Computed values

Calculations on TiPd12Cu3 (space group P4/mmm) with DFT-r2SCAN yield a hull distance of 30 meV atom⁻¹, a cohesive energy (E_coh) of 4.32 eV atom⁻¹, a Fermi-level density of states of 0.96 per eV per atom, a bare Sommerfeld coefficient of 36.3 mJ/(mol K²) and a theoretical density of 10.99 g/cc. With DFT-r2SCAN, we obtain for HfMn4Ga (space group F-43m) a hull distance of 126 meV atom⁻¹, a cohesive energy (E_coh) of 3.77 eV atom⁻¹, a Fermi-level density of states of 0.57 per eV per atom, a bare Sommerfeld coefficient of 7.98 mJ/(mol K²), a theoretical density of 9.01 g/cc and a SOC-corrected formation energy of -0.085 eV atom⁻¹. With DFT-r2SCAN, we obtain for La3Ag3Ga2 (space group Cmcm) a hull distance of 58 meV atom⁻¹, a cohesive energy (E_coh) of 3.70 eV atom⁻¹, a Fermi-level density of states of 0.99 per eV per atom, a bare Sommerfeld coefficient of 18.64 mJ/(mol K²) and a theoretical density of 7.24 g/cc. Calculations on Co5Pt2 (space group C2/m) with DFT-r2SCAN yield a hull distance of 56 meV atom⁻¹, a cohesive energy (E_coh) of 5.06 eV atom⁻¹, a Fermi-level density of states of 0.79 per eV per atom, a bare Sommerfeld coefficient of 13.02 mJ/(mol K²), a theoretical density of 13.23 g/cc and a SOC-corrected formation energy of -0.060 eV atom⁻¹. With DFT-r2SCAN, we obtain for Sr3Au2Zn4 (space group C2/m) a hull distance of 16 meV atom⁻¹, a cohesive energy (E_coh) of 2.50 eV atom⁻¹, a Fermi-level density of states of 0.60 per eV per atom, a bare Sommerfeld coefficient of 12.78 mJ/(mol K²), a theoretical density of 6.77 g/cc and a SOC-corrected formation energy of -0.501 eV atom⁻¹. With r2SCAN+U, we obtain for K3AgNi2Cl9 (space group P-3m1) a hull distance of 48 meV atom⁻¹, a Fermi-level density of states of 0.11 per eV per atom, a bare Sommerfeld coefficient of 3.9 mJ/(mol K²) and a theoretical density of 3.10 g/cc. With DFT-r2SCAN, we obtain for CoSn6Sb (space group C2/m) a hull distance of 158 meV atom⁻¹, a cohesive energy (E_coh) of 3.22 eV atom⁻¹, a Fermi-level density of states of 0.36 per eV per atom, a bare Sommerfeld coefficient of 6.72 mJ/(mol K²), a theoretical density of 6.64 g/cc and a SOC-corrected formation energy of 0.135 eV atom⁻¹. Calculations on TlCdCo2Br8 (space group P-1) with r2SCAN+U+rVV10 yield a hull distance of 121 meV atom⁻¹, a Fermi-level density of states of 0.24 per eV per atom, a bare Sommerfeld coefficient of 6.8 mJ/(mol K²), a theoretical density of 5.06 g/cc and a SOC-corrected formation energy of -0.643 eV atom⁻¹. With DFT-r2SCAN, we obtain for Sc10Ge3Sb3 (space group P-62m) a hull distance of 30 meV atom⁻¹, a cohesive energy (E_coh) of 4.64 eV atom⁻¹, a Fermi-level density of states of 0.71 per eV per atom, a bare Sommerfeld coefficient of 26.6 mJ/(mol K²), a theoretical density of 4.99 g/cc and a SOC-corrected formation energy of -0.922 eV atom⁻¹. With DFT-r2SCAN, we obtain for CoRh5 (space group Pmmm) a hull distance of 40 meV atom⁻¹, a cohesive energy (E_coh) of 5.29 eV atom⁻¹, a Fermi-level density of states of 1.28 per eV per atom, a bare Sommerfeld coefficient of 18.12 mJ/(mol K²) and a theoretical density of 11.88 g/cc. With DFT-r2SCAN, we obtain for Y2RhPt3Si4 (space group P-4m2) a hull distance of 0.0 meV atom⁻¹, a cohesive energy (E_coh) of 6.13 eV atom⁻¹, a Fermi-level density of states of 0.43 per eV per atom, a bare Sommerfeld coefficient of 10.1 mJ/(mol K²), a theoretical density of 9.64 g/cc and a SOC-corrected formation energy of -1.182 eV atom⁻¹. Calculations on Ag3ReBr6Cl2 (space group C2/m) with r2SCAN+rVV10 yield a hull distance of 40 meV atom⁻¹, a cohesive energy (E_coh) of 2.88 eV atom⁻¹, a Fermi-level density of states of 0.38 per eV per atom, a bare Sommerfeld coefficient of 10.7 mJ/(mol K²), a theoretical density of 5.55 g/cc and a SOC-corrected formation energy of -0.459 eV atom⁻¹. Calculations on Pt8AuB5 (space group C2/m) with DFT-r2SCAN yield a hull distance of 88 meV atom⁻¹, a cohesive energy (E_coh) of 5.86 eV atom⁻¹, a Fermi-level density of states of 0.19 per eV per atom, a bare Sommerfeld coefficient of 6.4 mJ/(mol K²), a theoretical density of 16.53 g/cc and a SOC-corrected formation energy of -0.127 eV atom⁻¹. With DFT-r2SCAN, we obtain for Y2Fe7B3 (space group P6/mmm) a hull distance of 50 meV atom⁻¹, a cohesive energy (E_coh) of 5.16 eV atom⁻¹, a Fermi-level density of states of 0.26 per eV per atom, a bare Sommerfeld coefficient of 7.4 mJ/(mol K²) and a theoretical density of 6.63 g/cc. Calculations on Mg2HfRh4Ga (space group P4/mmm) with DFT-r2SCAN yield a hull distance of 0.0 meV atom⁻¹, a cohesive energy (E_coh) of 5.13 eV atom⁻¹, a Fermi-level density of states of 0.21 per eV per atom, a bare Sommerfeld coefficient of 3.92 mJ/(mol K²), a theoretical density of 9.91 g/cc and a SOC-corrected formation energy of -0.835 eV atom⁻¹. Calculations on Y2PtAuAl4 (space group Amm2) with DFT-r2SCAN yield a hull distance of 9 meV atom⁻¹, a cohesive energy (E_coh) of 4.88 eV atom⁻¹, a Fermi-level density of states of 0.23 per eV per atom, a bare Sommerfeld coefficient of 4.32 mJ/(mol K²), a theoretical density of 7.37 g/cc and a SOC-corrected formation energy of -0.927 eV atom⁻¹.